r2SCAN+rVV10 run on Ti2SnO5 [Pbca] finished: volume of the unit cell = 785.3 Å³, number of atoms in the cell = 64